Computed values

Cd$_{3}$BeS$_{2}$Se$_{2}$ in R3m, No. 160 / hybrid DFT (HSE06) / volume of the conventional unit cell (hexagonal axes) 580.1 Å³ / number of atoms in the cell 24 / volume per atom 24.17 Å³
Ca$_{2}$GeSbBr$_{5}$ in P3m1, No. 156 / r²SCAN+rVV10 / cell volume V 291.2 Å³ / number of formula units Z 1 / volume per atom 32.35 Å³
Ti$_{3}$RhAl$_{2}$N in Fd$\bar{3}$m, No. 227 / DFT (r2SCAN) / cell volume (Z = 16) 1509 Å³
VAs2 in C2/m / DFT (r2SCAN) / volume of the conventional unit cell (12 atoms) 192.0 Å³
MgZr$_{3}$O in Cmcm, No. 63 / r²SCAN+rVV10 / volume of the conventional unit cell 367.2 Å³ / number of atoms in the cell 20
Li$_{2}$Sn in Fm$\bar{3}$m, No. 225 / vdW-DF-C09 / unit-cell volume (12 atoms) 280.9 Å³
WSi in P213 / DFT (r2SCAN) / cell volume V (8 atoms) 115.0 Å³ / volume per atom 14.37 Å³
ScAuSb$_{2}$ in P4/nmm, No. 129 / DFT (r2SCAN) / conventional cell volume (8 atoms) 179.9 Å³ / volume per atom 22.49 Å³